Calculations on orthorhombic Mg4PdPt5 (space group Pmmm, No. 47) with r²SCAN yield a Fermi-level DOS projected onto Pd 4d orbitals (per eV per Pd atom) of 0.77 and a Fermi-level DOS projected onto Pt 5d orbitals (per eV per Pt atom) of 0.33. Calculations on Cs3Li2UBr9 (space group P-3m1) with r²SCAN+U yield a magnetization M of 0.1 μB/atom. With HSE06, we obtain for trigonal Ba3Pt2ScO9 (space group P-3m1, No. 164) a theoretical energy gap for one spin direction of 2.41 eV. With r²SCAN+U, we obtain for triclinic Mn3CrSn2(PO4)6 (space group P1, No. 1) an E_f of -2.3 eV per atom. Calculations on CaNiIn5 (space group P4/mmm) with r²SCAN yield a plasma frequency ωp of 5.58 eV, a root-mean-square Fermi velocity of 8.84 ×10⁵ m/s, a ρ·λ of 14.7 ×10⁻¹⁶ Ω m², a minimum plasma frequency of 4.90 eV, a max. plasma freq. of 5.89 eV and a resistivity–mean free path product along the best axis of 13.5 ×10⁻¹⁶ Ω m². Calculations on γ-CuI (geometry: r2SCAN-rVV10) with HSE06 yield a theoretical band-gap energy of 2.7 eV. Experiment gives it a band gap of 3.12 eV (γ, zincblende, 0 K, direct). Calculations on monoclinic P4N4F8 (space group P2_1/c, No. 14) with r²SCAN+rVV10 yield a ⟨V_Bader⟩(P) of 3.0 Å^3, a ⟨V_Bader⟩(N) of 18.9 Å^3 and a ⟨V_Bader⟩(F) of 15.5 Å^3. With r²SCAN, we obtain for monoclinic MgZn3Ga (space group P2_1/m, No. 11) a dNN(Zn–Ga) of 2.46 Å, a smallest zinc–zinc separation d_min of 2.52 Å and a dNN(Mg–Ga) of 2.82 Å. With r²SCAN, we obtain for Ni2Be3B (space group P63/mmc) a density of 5.52 g/cc, an energy relative to the most stable decomposition products of 50 meV per atom, a cohesive energy per atom of 4.78 eV per atom and a DOS at the Fermi level of 0.30 per eV per atom. With r²SCAN, we obtain for tetragonal Sm4Si2O7S3 (space group I4_1/amd, No. 141) (temperature: 300 K) an a-axis phonon thermal conductivity κph of 1.4 W/mK, a b-axis lattice thermal conductivity of 1.4 W/mK and a c-axis lattice thermal conductivity of 1.2 W/mK. Calculations on orthorhombic Y3PdCu2 (space group Cmmm, No. 65) with r²SCAN yield a ⟨V_Bader⟩(Y) of 16.3 Å^3, a ⟨V_Bader⟩(Pd) of 28.1 Å^3 and a ⟨V_Bader⟩(Cu) of 24.5 Å^3. Calculations on Li2ZrTeO6 (space group R3) with r²SCAN yield a vibrational Helmholtz energy A_vib at 50 K of 72 meV per atom, a vibrational Helmholtz energy A_vib at 100 K of 71 meV per atom, a vibrational Helmholtz energy A_vib at 200 K of 65 meV per atom, a vibrational Helmholtz energy A_vib at 298 K of 51 meV per atom, a vibrational Helmholtz energy A_vib at 600 K of -26 meV per atom and a vibrational Helmholtz energy A_vib at 1000 K of -182 meV per atom. Calculations on monoclinic MgBeZn4S6 (space group Cm, No. 8) (-2% uniaxial strain parallel to [100]) with evGW0@r²SCAN yield a theoretical band-gap energy of 4.4 eV. With r²SCAN, we obtain for monoclinic CoSi (space group P2_1/c, No. 14) a CIE L* of 74, an a* coordinate in CIELAB color space of 1, a b* value of 3 and a CIE 1976 a,b chroma of 3. With r²SCAN, we obtain for crystalline Ta3Hf on amorphous Al2O3 with 4.5 O/nm² between them (remark: a learned potential made the glass; this method failed its lab check) a WF_eff of 3.960 eV. With r²SCAN, we obtain for tetragonal Y2ScRh4Ge3 (space group P-4m2, No. 115) a reflectivity for light of wavelength 450 nm of 51 %, a reflectivity for light of wavelength 550 nm of 48 %, a reflectivity for light of wavelength 633 nm of 47 % and a reflectivity for light of wavelength 650 nm of 46 %.